Simulation summary

PBEsol+DMFT predicts that NiPd4Ru (space group Amm2) has a highest long-lived on-site d-electron moment in the paramagnetic (PM) phase of 0.736 Bohr magnetons and a maximum short-time (τ = 0) d-shell moment of 1.759 Bohr magnetons.
PBEsol+DMFT gives CoMo4Ti (space group C2/m) a highest long-lived on-site d-electron moment in the paramagnetic (PM) phase of 0.835 Bohr magnetons, a maximum short-time (τ = 0) d-shell moment of 1.764 Bohr magnetons and a quasi-particle mass in units of the bare band mass of 1.669.
PBEsol+DMFT predicts that FeMn4 (space group I4/m) has a highest long-lived on-site d-electron moment in the paramagnetic (PM) phase of 1.469 Bohr magnetons and a maximum short-time (τ = 0) d-shell moment of 2.293 Bohr magnetons.
PBEsol+DMFT gives CoGeMnRh (space group F-43m) (+2% [111] uniaxial strain) a highest long-lived on-site d-electron moment in the paramagnetic (PM) phase of 3.656 Bohr magnetons and a maximum short-time (τ = 0) d-shell moment of 3.794 Bohr magnetons.
PBEsol+DMFT predicts that Co4GeMn3 (space group Cmcm) has a highest long-lived on-site d-electron moment in the paramagnetic (PM) phase of 3.374 Bohr magnetons and a maximum short-time (τ = 0) d-shell moment of 3.568 Bohr magnetons.
PBEsol+DMFT predicts that Ni6PtZn2(100) surface (space group C2/m) (film thickness 3.8 Å) has a highest long-lived on-site d-electron moment in the paramagnetic (PM) phase of 0.705 Bohr magnetons, a maximum short-time (τ = 0) d-shell moment of 1.027 Bohr magnetons and a quasi-particle mass in units of the bare band mass of 4.176.
PBEsol+DMFT predicts that MgMoZr2 (space group P4/mmm) has a highest long-lived on-site d-electron moment in the paramagnetic (PM) phase of 0.117 Bohr magnetons, a maximum short-time (τ = 0) d-shell moment of 1.724 Bohr magnetons and a quasi-particle mass in units of the bare band mass of 1.040.
PBEsol+DMFT gives NNbO2Sr (space group I4cm) (-1% [110] uniaxial strain) a highest long-lived on-site d-electron moment in the paramagnetic (PM) phase of 0.000 Bohr magnetons and a maximum short-time (τ = 0) d-shell moment of 1.455 Bohr magnetons.
PBEsol+DMFT gives RhZn2Ga (space group P21/m) (-1% biaxial strain in the (001) plane) a highest long-lived on-site d-electron moment in the paramagnetic (PM) phase of 0.047 Bohr magnetons, a maximum short-time (τ = 0) d-shell moment of 1.089 Bohr magnetons and a quasi-particle mass in units of the bare band mass of 1.056.
PBEsol+DMFT predicts that Hf2CrMn3 (space group R-3m) has a highest long-lived on-site d-electron moment in the paramagnetic (PM) phase of 0.704 Bohr magnetons, a maximum short-time (τ = 0) d-shell moment of 2.138 Bohr magnetons and a quasi-particle mass in units of the bare band mass of 1.662.
PBEsol+DMFT gives LaMnRuP2 (space group I-4m2) a highest long-lived on-site d-electron moment in the paramagnetic (PM) phase of 0.549 Bohr magnetons, a maximum short-time (τ = 0) d-shell moment of 2.000 Bohr magnetons and a quasi-particle mass in units of the bare band mass of 1.348.
PBEsol+DMFT predicts that a tantalum dopant on a vanadium site (site 2 of 3) in S8V5 (space group C2/m) (substituted fraction x = 1/10) has a highest long-lived on-site d-electron moment in the paramagnetic (PM) phase of 2.174 Bohr magnetons and a maximum short-time (τ = 0) d-shell moment of 2.534 Bohr magnetons.
PBEsol+DMFT gives SSe3TaV (space group P3m1) (same cell size and shape as TaSnSSe3) a highest long-lived on-site d-electron moment in the paramagnetic (PM) phase of 1.321 Bohr magnetons, a maximum short-time (τ = 0) d-shell moment of 2.136 Bohr magnetons and a quasi-particle mass in units of the bare band mass of 2.035.